DFT results

K$_{2}$MgH$_{4}$ (I4/mmm, no. 139), Mn substituting for Mg
functional: hybrid DFT (HSE06)
ε(+3/+1) − E$_{v}$: 0.76 eV
E$_{c}$ − ε(+3/+1): 3.75 eV
ε(+1/0) − E$_{v}$: 1.41 eV
E$_{c}$ − ε(+1/0): 3.10 eV

Ca4LaO(BO3)3 (Cm), Li on Ca's site, site 4b at 0.13 0.32 0.34
functional: r2SCAN with HSE06 band edges
remark: further charges may be stable
ε(0/-1) − E$_{v}$: 1.39 eV
E$_{c}$ − ε(0/-1): 4.67 eV

orthorhombic-I hafnium oxide, Hf-site vacancy
functional: r2SCAN with HSE06 band edges
ε(+3/+1) − E$_{v}$: 0.97 eV
E$_{c}$ − ε(+3/+1): 5.00 eV
ε(+1/0) − E$_{v}$: 1.08 eV
E$_{c}$ − ε(+1/0): 4.89 eV
ε(0/-1) − E$_{v}$: 1.41 eV
E$_{c}$ − ε(0/-1): 4.56 eV

Bi2Pt2O7 (Fd-3m), interstitial H
functional: r2SCAN with HSE06 band edges
ε(+1/0) − E$_{v}$: 1.59 eV
E$_{c}$ − ε(+1/0): 0.50 eV